According to r²SCAN+rVV10 with HSE06 band edges, lithium incorporated on the magnesium sublattice in B3 magnesium telluride (under the most favorable growth conditions for the defect) (remark: further charges may be stable) has a formation energy at the VBM for charge state +1 of 1.10 eV, a formation energy at the VBM for charge state 0 of 0.91 eV and a formation energy at the VBM for charge state -1 of 1.81 eV. According to r²SCAN+rVV10 with HSE06 band edges, bromine incorporated on the tellurium sublattice in Ga2 In1 Te3 (space group C2/m) (Wyckoff 4i, x = 0.47, y = 0, z = 0.68, growth conditions giving the defect its lowest formation energy) has a formation energy at the VBM for charge state +1 of -0.06 eV, a formation energy at the VBM for charge state 0 of 1.08 eV and a formation energy at the VBM for charge state -1 of 1.79 eV. At the r²SCAN with HSE06 band edges level, the silver self-interstitial in Ag2 O11 Ta4 (space group R-3c) (chemical potentials set by the host's decomposition products) shows a formation energy at the VBM for charge state +1 of -0.55 eV and a formation energy at the VBM for charge state -1 of 6.97 eV. At the r²SCAN with HSE06 band edges level, Ta vacancy in BiTaO4 (space group Pnna) (in the growth that favours it most) shows a formation energy at the VBM for charge state -5 of 15.99 eV. At the r²SCAN+rVV10 with HSE06 band edges level, magnesium incorporated on the gallium sublattice in Cu2 Ga2 S1 Te3 (space group C2) (under the most favorable growth conditions for the defect) shows a formation energy at the VBM for charge state 0 of 1.12 eV and a formation energy at the VBM for charge state -1 of 1.16 eV. At the r²SCAN with HSE06 band edges level, a tantalum interstitial defect in cubic scandium oxide (under the most favorable growth conditions for the defect) shows a formation energy at the VBM for charge state -1 of 11.07 eV. According to r²SCAN+rVV10 with HSE06 band edges, carbon incorporated on the bismuth sublattice in Au3 Bi4 Sm3 (space group I-43d) (under the most favorable growth conditions for the defect) has a formation energy at the VBM for charge state +1 of 4.27 eV, a formation energy at the VBM for charge state 0 of 4.47 eV and a formation energy at the VBM for charge state -1 of 4.67 eV. At the r²SCAN with HSE06 band edges level, nitrogen incorporated on the oxygen sublattice in H1 K1 Na2 O2 (space group I4mm) (2a site at x = 0, y = 0, z = 0.36, growth conditions giving the lowest defect formation energy) shows a formation energy at the VBM for charge state +1 of 2.55 eV, a formation energy at the VBM for charge state 0 of 2.38 eV and a formation energy at the VBM for charge state -1 of 4.18 eV. According to r²SCAN with HSE06 band edges, fluorine incorporated on the sulfur sublattice in Ag2 Ge1 Hg1 S4 (space group I-42m) (under the most favorable growth conditions for the defect) has a formation energy at the VBM for charge state +1 of -0.19 eV, a formation energy at the VBM for charge state 0 of 1.02 eV and a formation energy at the VBM for charge state -1 of 2.71 eV. At the r²SCAN with HSE06 band edges level, fluorine incorporated on the oxygen sublattice in Ga3 In1 O6 (space group Cm) (2a site at x = 0.99, y = 0, z = 0.68, growth conditions giving the lowest defect formation energy) (remark: The perfect crystal gains by a distortion that a defect or a carrier set off in another calculation, so it is probably unstable at 0 K, and these numbers are for the undistorted form) shows a formation energy at the VBM for charge state +1 of -3.20 eV and a formation energy at the VBM for charge state 0 of 0.12 eV. At the r²SCAN with HSE06 band edges level, oxygen incorporated on the phosphorus sublattice in Ge3 Na2 P3 (space group C2/m) (Wyckoff 4i, x = 0.25, y = 0, z = 0.8, growth conditions giving the defect its lowest formation energy) shows a formation energy at the VBM for charge state +1 of 1.63 eV and a formation energy at the VBM for charge state -1 of 3.76 eV. At the r²SCAN+rVV10 with HSE06 band edges level, oxygen incorporated on the tellurium sublattice in As1 Si1 Te3 (space group R-3) (under the most favorable growth conditions for the defect) (remark: further charges may be stable) shows a formation energy at the VBM for charge state 0 of 2.61 eV and a formation energy at the VBM for charge state -2 of 4.12 eV. At the r²SCAN with HSE06 band edges level, the arsenic self-interstitial in chalcopyrite Ga<sub>2</sub>AsP (under the most favorable growth conditions for the defect) shows a formation energy at the VBM for charge state +1 of 3.02 eV, a formation energy at the VBM for charge state 0 of 3.98 eV, a formation energy at the VBM for charge state -1 of 4.96 eV and a formation energy at the VBM for charge state -2 of 7.95 eV. At the r²SCAN+rVV10 with HSE06 band edges level, promethium incorporated on the lead sublattice in orthorhombic lead(II) oxide (under the most favorable growth conditions for the defect) shows a formation energy at the VBM for charge state 0 of 2.33 eV and a formation energy at the VBM for charge state -1 of 5.39 eV. At the r²SCAN with HSE06 band edges level, an oxygen monovacancy in double perovskite lanthanum zinc titanate (site 4e, (x, y, z) = (0.34, 0.22, 0.04), μ limit with the lowest defect E<sub>form</sub>) shows a formation energy at the VBM for charge state +2 of -3.95 eV, a formation energy at the VBM for charge state +1 of -0.80 eV, a formation energy at the VBM for charge state 0 of 2.46 eV and a formation energy at the VBM for charge state -1 of 6.49 eV. According to r²SCAN with HSE06 band edges, a boron monovacancy in B2 Ca1 Ge1 O6 (space group R-3) (under the most favorable growth conditions for the defect) has a formation energy at the VBM for charge state +2 of 0.69 eV, a formation energy at the VBM for charge state +1 of 1.94 eV, a formation energy at the VBM for charge state 0 of 5.15 eV, a formation energy at the VBM for charge state -1 of 7.81 eV, a formation energy at the VBM for charge state -2 of 11.34 eV and a formation energy at the VBM for charge state -3 of 15.37 eV. At the r²SCAN with HSE06 band edges level, N on O's site in Zn2MoO4(TeO3) (space group P21) (site 2a at 0.5 0.11 0.73, in the growth that favours it most) shows a formation energy at the VBM for charge state +3 of 0.34 eV, a formation energy at the VBM for charge state +2 of 1.31 eV, a formation energy at the VBM for charge state +1 of 2.63 eV, a formation energy at the VBM for charge state 0 of 4.08 eV and a formation energy at the VBM for charge state -1 of 5.77 eV. According to r²SCAN with HSE06 band edges, a hydrogen interstitial defect in Al1 Cu2 In1 S4 (space group I-42m) (under the most favorable growth conditions for the defect) has a formation energy at the VBM for charge state +1 of 0.86 eV and a formation energy at the VBM for charge state -1 of 3.24 eV. At the r²SCAN with HSE06 band edges level, interstitial O in Na2BeSiO4 (space group P21/c) (in the growth that favours it most) shows a formation energy at the VBM for charge state +1 of 1.55 eV, a formation energy at the VBM for charge state 0 of 2.62 eV, a formation energy at the VBM for charge state -1 of 6.31 eV and a formation energy at the VBM for charge state -2 of 10.76 eV. At the r²SCAN+rVV10 with HSE06 band edges level, an indium monovacancy in As3 In4 P1 (space group Pmm2) (1a site at x = 0, y = 0, z = 0, growth conditions giving the lowest defect formation energy) (remark: further charges may be stable) shows a formation energy at the VBM for charge state +1 of 2.32 eV, a formation energy at the VBM for charge state -1 of 3.66 eV, a formation energy at the VBM for charge state -2 of 4.15 eV and a formation energy at the VBM for charge state -3 of 4.54 eV. According to r²SCAN+rVV10 with HSE06 band edges, bromine incorporated on the tellurium sublattice in Ba2 Ge2 Te5 (space group Pna2<sub>1</sub>) (4a site at x = 0.08, y = 0.7, z = 0.55, growth conditions giving the lowest defect formation energy) has a formation energy at the VBM for charge state +1 of 0.04 eV, a formation energy at the VBM for charge state 0 of 1.12 eV and a formation energy at the VBM for charge state -1 of 2.25 eV. At the r²SCAN+rVV10 with HSE06 band edges level, a tellurium-on-selenium antisite defect in Ag1 Al1 Se1 Te1 (space group I2<sub>1</sub>2<sub>1</sub>2<sub>1</sub>) (under the most favorable growth conditions for the defect) shows a formation energy at the VBM for charge state +1 of 0.06 eV and a formation energy at the VBM for charge state 0 of -0.05 eV. At the r²SCAN+rVV10 with HSE06 band edges level, a zinc-on-mercury antisite defect in Hg3 S4 Zn1 (space group P-43m) (under the most favorable growth conditions for the defect) shows a formation energy at the VBM for charge state +2 of 0.53 eV and a formation energy at the VBM for charge state 0 of -0.02 eV. At the r²SCAN with HSE06 band edges level, carbon incorporated on the phosphorus sublattice in Ca1 In2 P2 (space group P6<sub>3</sub>/mmc) (under the most favorable growth conditions for the defect) shows a formation energy at the VBM for charge state 0 of 2.14 eV and a formation energy at the VBM for charge state -1 of 2.15 eV. At the r²SCAN+rVV10 with HSE06 band edges level, O on S's site in TiS2 (space group R-3m) (in the growth that favours it most) shows a formation energy at the VBM for charge state 0 of 0.46 eV. At the r²SCAN with HSE06 band edges level, O vacancy in NaPbB5O9 (space group P21/c) (site 4e at 0.43 0.63 0.73, in the growth that favours it most) (remark: further charges may be stable) shows a formation energy at the VBM for charge state +2 of -3.53 eV, a formation energy at the VBM for charge state +1 of 0.24 eV and a formation energy at the VBM for charge state 0 of 3.09 eV. At the r²SCAN with HSE06 band edges level, Fe on Ga's site in InGaN2 (space group I-42d) (in equilibrium with the phases into which the crystal would decompose) shows a formation energy at the VBM for charge state 0 of 0.47 eV. According to r²SCAN with HSE06 band edges, a hafnium monovacancy in orthorhombic-I hafnium oxide (space group Pbca) (under the most favorable growth conditions for the defect) has a formation energy at the VBM for charge state +4 of 4.43 eV, a formation energy at the VBM for charge state +3 of 4.18 eV, a formation energy at the VBM for charge state +2 of 5.16 eV, a formation energy at the VBM for charge state +1 of 6.13 eV, a formation energy at the VBM for charge state 0 of 7.21 eV and a formation energy at the VBM for charge state -1 of 8.62 eV. At the r²SCAN with HSE06 band edges level, a silicon-on-zinc antisite defect in As3 Sb1 Si2 Zn2 (space group C2) (under the most favorable growth conditions for the defect) (remark: further charges may be stable) shows a formation energy at the VBM for charge state +2 of 0.43 eV, a formation energy at the VBM for charge state +1 of 1.20 eV and a formation energy at the VBM for charge state 0 of 2.18 eV. At the r²SCAN with HSE06 band edges level, zinc incorporated on the germanium sublattice in zinc-blende GeSi (under the most favorable growth conditions for the defect) (remark: further charges may be stable) shows a formation energy at the VBM for charge state 0 of 1.94 eV, a formation energy at the VBM for charge state -1 of 2.15 eV and a formation energy at the VBM for charge state -2 of 2.61 eV. At the r²SCAN with HSE06 band edges level, titanium incorporated on the aluminum sublattice in Rh2O3(II)-type alumina (under the most favorable growth conditions for the defect) shows a formation energy at the VBM for charge state +1 of -2.91 eV, a formation energy at the VBM for charge state -1 of 7.54 eV and a formation energy at the VBM for charge state -2 of 15.76 eV. At the r²SCAN with HSE06 band edges level, Sb on Bi's site in DyNiBi (space group F-43m) (in the growth that favours it most) shows a formation energy at the VBM for charge state 0 of 0.01 eV.